Calculated properties

Calculations on Cu2CdSiS4 [Pmn21] with r2SCAN+D3(BJ)-ATM yield a cell volume of 302.0 Å³, a number of atoms in the cell of 16 and a volume per atom of 18.88 Å³.

With PBE+D3(BJ), we obtain for NbMoS$_4$ [R3m, #160] a cell volume (hexagonal axes, 18 atoms) of 317.9 Å³ and a volume per atom of 17.66 Å³.

With GGA-PBEsol, we obtain for Bi$_2$Sb$_2$Te$_3$ [R-3m, #166] a cell volume (hexagonal axes, 21 atoms) of 677.4 Å³ and a volume per atom of 32.26 Å³.

Calculations on C2H7NS [Cc] with r2SCAN+D3(BJ) yield a cell volume (Z = 4) of 410.5 Å³.

With GGA-PBEsol, we obtain for Mg3La3IrPd2 [P-62m] a cell volume (Z = 1) of 205.2 Å³ and a volume per atom of 22.80 Å³.

Calculations on CaFe$_2$Se$_4$ [Cccm, #66] with r²SCAN yield a cell volume (Z = 4) of 679.3 Å³.

With r²SCAN, we obtain for Cu2SnS2Te [Imm2] a cell volume of 271.0 Å³ and a number of formula units Z of 2.

Calculations on Sb$_3$B$_5$N$_8$ [Pmm2, #25] with LDA yield a cell volume of 201.0 Å³ and a number of atoms in the cell of 16.

Calculations on CrO$_2$Cl$_2$ [Pmmn, #59] with GGA-PBE yield a cell volume of 337.7 Å³ and a number of formula units Z of 2.

Calculations on 10H-SiC [P3m1, #156] with r²SCAN yield a cell volume of 206.6 Å³ and a number of formula units Z of 10.

With HSE, we obtain for Ta$_2$GaC [R-3m, #166] a cell volume (hexagonal axes, Z = 3) of 172.3 Å³.

With r²SCAN, we obtain for L12 Ni$_3$Sn a cell volume of 50.16 Å³, a number of formula units Z of 1 and a volume per atom of 12.54 Å³.

With r²SCAN, we obtain for NH4WO3 [P-4m2] a cell volume of 62.10 Å³ and a number of formula units Z of 1.

Calculations on CaPb$_2$Hf$_3$O$_9$ [Cmmm, #65] with r²SCAN yield a cell volume of 413.8 Å³ and a number of atoms in the cell of 30.

With PET-MAD-S 1.6 (machine-learned potential), we obtain for Li$_2$YTe$_2$F [Cmmm, #65] a cell volume (Z = 2) of 322.1 Å³.

Calculations on KGdSeTe [R3m, #160] with GGA-PBE yield a cell volume (hexagonal axes) of 400.5 Å³, a number of formula units Z of 3 and a volume per atom of 33.38 Å³.

With MACE-MPA-0 (machine-learned potential), we obtain for Pb$_2$Cd$_5$SeTe$_6$ [R3m, #160] a cell volume (hexagonal axes) of 1257 Å³, a number of formula units Z of 3 and a volume per atom of 29.93 Å³.

Calculations on Al$_8$AsPSb$_6$ [Amm2, #38] with GGA-PBEsol yield a cell volume of 866.1 Å³ and a number of formula units Z of 2.

Calculations on YMo$_2$N$_5$ [C2, #5] with r2SCAN+rVV10 yield a cell volume (Z = 4) of 343.4 Å³.

With GGA-PBEsol, we obtain for Ca4PBiBrCl [P2/m] a cell volume (Z = 1) of 226.6 Å³.

Calculations on Tl4PbTe3 [I4/mcm] with r2SCAN+rVV10 yield a cell volume of 1034 Å³ and a number of formula units Z of 4.

With LDA, we obtain for GeBi$_2$Se$_2$Te$_2$ [Imm2, #44] a cell volume (Z = 2) of 419.6 Å³.

With r²SCAN, we obtain for LiSbTeO6 [R3] a cell volume (hexagonal axes, Z = 3) of 296.5 Å³ and a volume per atom of 10.98 Å³.

With optB88-vdW, we obtain for SnSi2 [I41/amd] a cell volume (12 atoms) of 254.3 Å³.

With PET-OMat-S (machine-learned potential), we obtain for HfTaZrN$_3$ [P3m1, #156] a cell volume of 68.96 Å³ and a number of formula units Z of 1.

With r²SCAN, we obtain for Mn$_5$Au$_7$ [C2/m, #12] a cell volume of 400.1 Å³, a number of atoms in the cell of 24 and a volume per atom of 16.67 Å³.

With r2SCAN+rVV10, we obtain for ReF5 [I4/m] a cell volume (Z = 2) of 155.2 Å³ and a volume per atom of 12.93 Å³.

With r²SCAN, we obtain for Ce$_2$Pd$_{21}$Si$_6$ [Fm-3m, #225] a cell volume (Z = 4) of 1815 Å³ and a volume per atom of 15.65 Å³.

Calculations on FeAsS [P21/c] with PET-OMAD-S (machine-learned potential) yield a cell volume of 166.9 Å³, a number of formula units Z of 4 and a volume per atom of 13.91 Å³.

Calculations on Zr$_2$PtNiSi$_4$ [Pm, #6] with SevenNet-l3i5 (machine-learned potential) yield a cell volume (Z = 1) of 133.3 Å³ and a volume per atom of 16.67 Å³.

Calculations on Li$_2$N$_3$Br [P4/mbm, #127] with GGA-PBEsol yield a cell volume (12 atoms) of 172.1 Å³.

With GGA-PBEsol, we obtain for CrFeIr$_2$ [Pmmm, #47] a cell volume (Z = 1) of 50.78 Å³.